Calculated properties

ZnGaPO [Pmc2₁, no. 26] by PBEsol → power reflection coefficient at 589 nm 25.76 %, refractive index at a wavelength of 589 nm 2.926, extinction coefficient κ (λ = 589 nm) 0.594, refractive index at a wavelength of 193 nm 1.877, extinction coefficient κ (λ = 193 nm) 2.215
Hg₅Al₂ [I4/mmm, no. 139], under 2.5 GPa pressure by OFR2 → power reflection coefficient at 589 nm 87.17 %, refractive index at a wavelength of 589 nm 1.320, extinction coefficient κ (λ = 589 nm) 5.981, refractive index at a wavelength of 193 nm 0.402, extinction coefficient κ (λ = 193 nm) 1.329
Cu2InAlSe4 [Ama2] by PBEsol → power reflection coefficient at 589 nm 29.85 %, refractive index at a wavelength of 589 nm 3.148, extinction coefficient κ (λ = 589 nm) 0.863, refractive index at a wavelength of 193 nm 1.854, extinction coefficient κ (λ = 193 nm) 2.164
CdRhCl6 [R-3] by MS0 → power reflection coefficient at 589 nm 14.43 %, refractive index at a wavelength of 589 nm 2.224, extinction coefficient κ (λ = 589 nm) 0.051, refractive index at a wavelength of 193 nm 1.061, extinction coefficient κ (λ = 193 nm) 0.796